Simulation summary

Formula  Symmetry  Functional  Remark  Result
manganese aluminum  Pnma  r²SCAN  -  conventional cell volume 111.7 Å³; number of atoms in the cell 8
RhCuAl₄  I422  GGA-PBE  -  conventional cell volume 184.5 Å³; number of atoms in the cell 12
LiO₃Cl  P2₁/m  PBEsol+D3  doubtful: it relaxed to a cell whose proportions differ from the given one's by over 8%  conventional cell volume (10 atoms) 115.6 Å³
Rb2SiAs2  Ibam  r²SCAN  -  conventional cell volume (20 atoms) 649.6 Å³
Mg₂Au₃  I4/mmm  r²SCAN+rVV10  -  conventional cell volume (Z = 2) 172.3 Å³
zinc germanium nitride  P-6m2  PBE+D3(BJ)  -  conventional cell volume (Z = 1) 50.72 Å³
Y7Ga2Te2  Imm2  r²SCAN  -  conventional cell volume (Z = 2) 616.0 Å³
CoTeO2F2  C2/c  PBE+U  -  conventional cell volume (24 atoms) 311.5 Å³
K₃SrTe  P4/nmm  r²SCAN  -  conventional cell volume 618.3 Å³; number of atoms in the cell 10; volume per atom 61.83 Å³
Y₄Cu₄Se₃STe₄  Pm  HSE  -  conventional cell volume (16 atoms) 437.0 Å³; volume per atom 27.31 Å³
CsCl-type GdAg  Pm-3m  r²SCAN+rVV10  -  conventional cell volume (2 atoms) 47.70 Å³
Zr₃AlS  Cmcm  GGA-PBEsol  -  conventional cell volume (20 atoms) 391.7 Å³
Pd9GaSn2  I4mm  r²SCAN  -  conventional cell volume 373.7 Å³; number of formula units Z 2; volume per atom 15.57 Å³
Zr₄IrPd  Cmmm  r²SCAN  -  conventional cell volume (12 atoms) 235.6 Å³; volume per atom 19.63 Å³
Sn₂GeSi  P3m1  SevenNet-l3i5 (machine-learned potential)  -  conventional cell volume 113.1 Å³; number of atoms in the cell 4
Zr₆CN₅  C2/m  r²SCAN  -  conventional cell volume 293.9 Å³; number of formula units Z 2; volume per atom 12.25 Å³
indium disilicate  C2/m  GGA-PBEsol  -  conventional cell volume (22 atoms) 265.2 Å³
RhCo₃Al₄  P4/mmm  MACE-MPA-0 (machine-learned potential)  -  conventional cell volume (Z = 1) 96.70 Å³; volume per atom 12.09 Å³
NaGaCr₂O₄  I-42m  r²SCAN+U  -  conventional cell volume 182.4 Å³; number of formula units Z 2
CaRh₂B₂  Fddd  r²SCAN+rVV10  -  conventional cell volume (40 atoms) 570.4 Å³; volume per atom 14.26 Å³
MnCo₁₀Ga₉  I4/m  r²SCAN  -  conventional cell volume (Z = 2) 467.2 Å³
Ba₃Mg₃AsN₂H₃  R3  GGA-PBEsol  -  conventional cell volume (hexagonal axes) 661.6 Å³; number of atoms in the cell 36
Pb₃S₂Te  C2/c  GGA-PBEsol  -  conventional cell volume (Z = 4) 677.1 Å³
MnRhAl₂  P4/mmm  r²SCAN  -  conventional cell volume 54.16 Å³; number of formula units Z 1
Ti3Co2Ag  P4/mmm  r²SCAN  -  conventional cell volume 87.77 Å³; number of formula units Z 1
VPd2Cu  I4/mmm  PET-OMat-S (machine-learned potential)  -  conventional cell volume (Z = 2) 111.4 Å³
CaAg₂SiS₄  I222  r²SCAN  -  conventional cell volume 339.8 Å³; number of formula units Z 2
MgCd₂ZnSe₄  Cm  PBEsol+U  -  conventional cell volume 417.2 Å³; number of formula units Z 2
MgBe₈C₃N₂  I-4m2  r²SCAN+rVV10  -  conventional cell volume 206.9 Å³; number of formula units Z 2; volume per atom 7.390 Å³
In₂Ga₃N₅  I-4m2  r²SCAN+D3(BJ)  -  conventional cell volume 256.7 Å³; number of formula units Z 2
CaVMnP2  I-4m2  r²SCAN  doubtful: it relaxed to a cell whose proportions differ from the given one's by over 8%  conventional cell volume 177.1 Å³; number of atoms in the cell 10
TiMn₂Ga  Fm-3m  DFT-LDA  -  conventional cell volume 195.3 Å³; number of formula units Z 4